1. Bi5CoFe4O15 [P1]: r2SCAN+U magnitude of the Co spin magnetic moment with spin-orbit coupling 2.73 Bohr magnetons, magnitude of the Fe spin magnetic moment with spin-orbit coupling 3.76 Bohr magnetons
2. Na2MnAuBr6 [No. 1]: r2SCAN+U+rVV10 magnitude of the Mn spin magnetic moment with spin-orbit coupling 4.16 Bohr magnetons, total spin moment M_spin with spin–orbit coupling (SOC) 4.03 μB per formula unit
3. LiPuCl5 [No. 15]: r2SCAN+rVV10 magnitude of the Pu spin magnetic moment with spin-orbit coupling 3.66 Bohr magnetons, total spin moment M_spin with spin–orbit coupling (SOC) 3.85 μB per formula unit
4. PuI3 [No. 148]: r2SCAN+rVV10 magnitude of the Pu spin magnetic moment with spin-orbit coupling 4.75 Bohr magnetons
5. KCoHfS3 [No. 11]: DFT-r2SCAN magnitude of the Co spin magnetic moment with spin-orbit coupling 1.71 Bohr magnetons
6. Ti2Ir5ZnB2 [P4/mbm]: DFT-r2SCAN magnitude of the Ti spin magnetic moment with spin-orbit coupling 0.35 Bohr magnetons
7. Fr2NaEuBr6 [No. 225]: r2SCAN+rVV10 magnitude of the Eu spin magnetic moment with spin-orbit coupling 6.20 Bohr magnetons
8. CaYb2O4 [Pnma]: DFT-r2SCAN magnitude of the Yb spin magnetic moment with spin-orbit coupling 0.85 Bohr magnetons, total spin moment M_spin with spin–orbit coupling (SOC) 1.83 μB per formula unit
9. YFe4Sb12 [No. 204]: DFT-r2SCAN magnitude of the Fe spin magnetic moment with spin-orbit coupling 1.29 Bohr magnetons
10. Hf2FePd [No. 123]: DFT-r2SCAN magnitude of the Fe spin magnetic moment with spin-orbit coupling 1.81 Bohr magnetons
11. Ba2ScIrO6 [No. 225]: DFT-r2SCAN magnitude of the Ir spin magnetic moment with spin-orbit coupling 0.71 Bohr magnetons, total spin moment M_spin with spin–orbit coupling (SOC) 1.72 μB per formula unit
12. NiPt [No. 59]: DFT-r2SCAN magnitude of the Ni spin magnetic moment with spin-orbit coupling 0.95 Bohr magnetons, magnitude of the Pt spin magnetic moment with spin-orbit coupling 0.36 Bohr magnetons, total spin moment M_spin with spin–orbit coupling (SOC) 1.22 μB per formula unit
13. K2Y2US6 [C2/m]: r2SCAN+rVV10 magnitude of the U spin magnetic moment with spin-orbit coupling 1.77 Bohr magnetons
14. Ti2MnCoPt2Al2 [No. 115]: DFT-r2SCAN magnitude of the Co spin magnetic moment with spin-orbit coupling 1.65 Bohr magnetons
15. TaMoSe2S2 [No. 187]: r2SCAN+rVV10 magnitude of the Ta spin magnetic moment with spin-orbit coupling 0.00 Bohr magnetons, total spin moment M_spin with spin–orbit coupling (SOC) 0.00 μB per formula unit
16. ScTiNiIr [No. 216]: DFT-r2SCAN magnitude of the Ni spin magnetic moment with spin-orbit coupling 0.57 Bohr magnetons
17. Ra2SrIrO6 [No. 225]: DFT-r2SCAN magnitude of the Ir spin magnetic moment with spin-orbit coupling 1.10 Bohr magnetons, magnitude of the O spin magnetic moment with spin-orbit coupling 0.15 Bohr magnetons
18. Ba2TaVS6 [C2/m]: DFT-r2SCAN magnitude of the V spin magnetic moment with spin-orbit coupling 1.52 Bohr magnetons
19. HfNbMnFe [No. 216]: DFT-r2SCAN magnitude of the Mn spin magnetic moment with spin-orbit coupling 0.23 Bohr magnetons, magnitude of the Fe spin magnetic moment with spin-orbit coupling 0.89 Bohr magnetons
20. TlNpS2Cl [No. 11]: r2SCAN+rVV10 magnitude of the Np spin magnetic moment with spin-orbit coupling 2.72 Bohr magnetons
21. Pd4Pt [R-3m]: DFT-r2SCAN magnitude of the Pd spin magnetic moment with spin-orbit coupling 0.41 Bohr magnetons, magnitude of the Pt spin magnetic moment with spin-orbit coupling 0.34 Bohr magnetons, total spin moment M_spin with spin–orbit coupling (SOC) 1.91 μB per formula unit
22. Cm4Po3S4 [No. 12]: r2SCAN+rVV10 Cm spin moment magnitude (with SOC) 6.50 Bohr magnetons
23. UPd2Ge2 [No. 139]: DFT-r2SCAN magnitude of the U spin magnetic moment with spin-orbit coupling 2.38 Bohr magnetons
24. ordered Na0.5Li1.5NpS3 [No. 12]: DFT-r2SCAN magnitude of the Np spin magnetic moment with spin-orbit coupling 2.68 Bohr magnetons
25. CsCoPu2S4 [No. 63]: DFT-r2SCAN magnitude of the Co spin magnetic moment with spin-orbit coupling 1.91 Bohr magnetons, magnitude of the Pu spin magnetic moment with spin-orbit coupling 4.60 Bohr magnetons
26. FrGdZnPo3 [No. 63]: r2SCAN+rVV10 magnitude of the Gd spin magnetic moment with spin-orbit coupling 7.00 Bohr magnetons
27. Ac5U2S12 [No. 12]: r2SCAN+rVV10 magnitude of the U spin magnetic moment with spin-orbit coupling 1.40 Bohr magnetons
28. FeTa4S8 [No. 194]: DFT-r2SCAN magnitude of the Fe spin magnetic moment with spin-orbit coupling 3.20 Bohr magnetons, total spin moment M_spin with spin–orbit coupling (SOC) 3.24 μB per formula unit
29. Cd2FeNpO6 [No. 2]: r2SCAN+U magnitude of the Fe spin magnetic moment with spin-orbit coupling 3.39 Bohr magnetons, magnitude of the Np spin magnetic moment with spin-orbit coupling 1.06 Bohr magnetons, total spin moment M_spin with spin–orbit coupling (SOC) 4.94 μB per formula unit
30. MnScInTe3 [No. 11]: r2SCAN+rVV10 magnitude of the Mn spin magnetic moment with spin-orbit coupling 4.18 Bohr magnetons
31. CrPt6In [No. 123]: DFT-r2SCAN magnitude of the Cr spin magnetic moment with spin-orbit coupling 3.04 Bohr magnetons, total spin moment M_spin with spin–orbit coupling (SOC) 2.75 μB per formula unit
32. HfTiMnCo [No. 99]: DFT-r2SCAN magnitude of the Ti spin magnetic moment with spin-orbit coupling 0.20 Bohr magnetons, magnitude of the Co spin magnetic moment with spin-orbit coupling 1.11 Bohr magnetons